At the MACE-MPA-0 (machine-learned potential) level, TiZrGe [I4/mmm, tetragonal] (remark: without LO-TO splitting) shows a highest-frequency Γ mode without LO–TO splitting of 235 cm-1. At the GGA-PBEsol level, CsRbNa2Ti2O6 [Amm2] (remark: without LO-TO splitting) shows a highest-frequency Γ mode without LO–TO splitting of 798 cm-1. At the HSE level, V2Al [Cmcm, orthorhombic] (at a pressure of 3 GPa) (remark: without LO-TO splitting) shows a highest-frequency Γ mode without LO–TO splitting of 400 cm-1. According to GGA-PBEsol, ZrTa2Mo6 [P-31m, trigonal] (remark: without LO-TO splitting) has a highest-frequency Γ mode without LO–TO splitting of 229 cm-1. According to GGA-PBEsol, Fe5Co6Ga [Cmmm, orthorhombic] (remark: without LO-TO splitting) has a highest-frequency Γ mode without LO–TO splitting of 301 cm-1. According to r²SCAN, BaSeWO6 [P3, trigonal] (remark: without LO-TO splitting) has a highest-frequency Γ mode without LO–TO splitting of 968 cm-1. According to r²SCAN, trirutile-type Li2GeF6 (remark: without LO-TO splitting) has a highest-frequency Γ mode without LO–TO splitting of 676 cm-1. According to r²SCAN, Ni3MnS4 [P-43m, cubic] (remark: without LO-TO splitting) has a highest-frequency Γ mode without LO–TO splitting of 412 cm-1. According to r²SCAN, CsCaSb [P4/nmm, tetragonal] (remark: without LO-TO splitting) has a highest-frequency Γ mode without LO–TO splitting of 195 cm-1. According to PET-OMat-S (machine-learned potential), NiHfN2 [I41/amd, tetragonal] (remark: not the ground state; without LO-TO splitting) has a highest-frequency Γ mode without LO–TO splitting of 530 cm-1. At the PET-OMAD-S (machine-learned potential) level, SrPd2P4 [I4/mmm, tetragonal] (remark: without LO-TO splitting) shows a highest-frequency Γ mode without LO–TO splitting of 511 cm-1. According to r²SCAN+rVV10, TiSnO [P3m1] (remark: without LO-TO splitting) has a highest-frequency Γ mode without LO–TO splitting of 489 cm-1.